Simulation summary

Ba2NiPtO6 in P3m1, trigonal by LDA+U (remark: doubtful) => CBM effective mass 1.86 mₑ
TlCdGaF6 in Imma, orthorhombic by r²SCAN => CBM effective mass 1.00 mₑ
SnTeO4 in Pnc2 by r²SCAN => CBM effective mass 0.41 mₑ
Tl2Np2O7 in C2/m, monoclinic by r²SCAN => CBM effective mass 3.20 mₑ
Rb2Ni3S4 in P6_3/mmc, hexagonal by r²SCAN => CBM effective mass 1.30 mₑ
Rb2MgH2F2 in I4/mmm, tetragonal by r²SCAN => CBM effective mass 0.50 mₑ
Be4CdTe5 in I-4m2, tetragonal by HSE06 => CBM effective mass 0.38 mₑ
NaAg2PSe4 in I-42m, tetragonal by r²SCAN+rVV10 => CBM effective mass 0.19 mₑ
Hg2TcBr8 in C2/m, monoclinic by r²SCAN+rVV10 => CBM effective mass 17.00 mₑ
BaHfAs2O8 in C2/m, monoclinic by LDA (remark: doubtful) => CBM effective mass 0.88 mₑ
Cs6AgAuO2 in P-6m2, hexagonal by r²SCAN+D4 => CBM effective mass 0.56 mₑ
dipotassium pentaselenide in C2/m, monoclinic by r²SCAN+rVV10 => CBM effective mass 0.45 mₑ
HgGa2Te2Se2 in P1, triclinic by PBEsol => CBM effective mass 0.09 mₑ
PrCuS2 in P21/c by r²SCAN => CBM effective mass 0.49 mₑ
strontium monoxide in P6_3/mmc, hexagonal by r²SCAN => CBM effective mass 0.75 mₑ [measured: SrO (Fm-3m): electron mass = 0.77 m_e (polaron, Hall mobility)]
Cs2CaI4 in I4/mmm by PBEsol => CBM effective mass 0.57 mₑ